First-principles data

tetragonal YSc2InN [P4/mmm, no. 123], uniaxial strain ε = +1.5% along [110] / HSE12 / lowest Γ-point phonon frequency excluding acoustic modes (imaginary reported as negative) 114.5 cm^-1
monoclinic Mn5Ge3 [C2/c, no. 15] / r²SCAN / shortest Mn–Ge bond length 2.47 Å